Calculated properties

## MgCd7O8 in P3m1
DFT-r2SCAN results
electron Frohlich coupling: 0.464
electron polaron binding: 27 meV
electron polaron mass: 0.14 m_e
hole Frohlich coupling: 1.52
hole polaron binding: 88 meV

## LiCuH₂ in P4̄m2
DFT-HSE06 results
magnetic moment: 0.00 μB/atom

## MgSc₂Zr in P4/mmm
DFT-r2SCAN results
lattice constant a: 3.283 Å
lattice constant c: 8.837 Å

## Ba₂CdS₃ in Pnma, P_S defect (site 1 of 3), 1/24 substitution
DFT-r2SCAN results
lattice constant a: 8.995 Å
lattice constant b: 4.370 Å
lattice constant c: 17.39 Å
mean distance from the doped site to its 2 nearest neighbours: 2.560 Å
change in volume per atom: 0.214 %

## SrIr₂Ge₂ in I4/mmm, (100) face, slab thickness = 8.4 Å
DFT-HSE06 results
theoretical band gap: 0.00 eV

## Cs₂HgPtCl₆ in I4/mmm
r2SCAN+rVV10 shifted to the HSE06 gap results
refractive index at 589 nm (across c): 2.04
refractive index at 589 nm (along c): 2.78

## LiHfNiAl in F4̄3m
DFT-r2SCAN results
cohesive energy with spin-orbit coupling: 4.44 eV/atom

## RbFeMo₂O₈ in P3̄m1
PBE0 results
theoretical least direct gap: 4.70 eV

## BaSb in P6̄2m, p-type carriers
HSE06+SOC results
Seebeck coefficient at 900 K (doping 1e+18 per cm³): -234 μV/K
Seebeck coefficient at 900 K (doping 1e+19 per cm³): 178 μV/K
Seebeck coefficient at 900 K (doping 1e+20 per cm³): 194 μV/K
Seebeck coefficient at 900 K (doping 1e+21 per cm³): 68 μV/K

## Tl3SbS4 in P-1
r2SCAN+SOC results
undoped conductivity over relaxation time (900 K): 0.00084 ×10¹⁸ per Ω m s

## RhCo₃ in P6̄m2, ε_[0001] = +0.5%, uniaxial
CHGNet 0.3.0 (machine-learned potential) results
energy relative to the unstrained cell: 0.219 meV/atom
uniaxial stress, positive in tension: 1.234 GPa

## Pt₁₂Pd₃Ga in P4/mmm, neutral Pd_Pt defect (site 4 of 5), 32-site supercell, all Δμ = 0 relative to the elemental phases
optB88-vdW results
remark: doubtful: it includes the strain energy of another functional's geometry
formation energy: -0.06 eV

## LaPt₂Al₂ in I4/mmm
DFT-r2SCAN results
states at the Fermi level per eV per atom of its element (La 5d): 0.83
states at the Fermi level per eV per atom of its element (La 4f): 0.13
states at the Fermi level per eV per atom of its element (Pt 5d): 0.26
states at the Fermi level per eV per atom of its element (Al 3p): 0.57

## NbCr₃C₄ in Pm3̄m, biaxial ε∥ = -2%, (001) plane
SCAN+rVV10 results
density of states within about 0.2 eV of the Fermi level: 0.540 states/eV per atom
spin polarisation near the Fermi level: 73.68 %
largest spin moment on one atom: 2.327 μB

## UICl₂ in Cmcm
r2SCAN+rVV10 results
effective density of valence states at 300 K: 2.3e+20 per cm³
distance to the next valence band of its spin: 0.00 eV
distance to the valence top of the other spin: 1.82 eV

## AuCu₂Sn₃ in P3̄m1, (101̄0) face, slab thickness = 3.6 Å
DFT-r2SCAN results
mean distance to the nearest neighbour: 2.594 Å
distance between the film's outermost nuclei: 2.249 Å
shortest distance between two atoms: 2.542 Å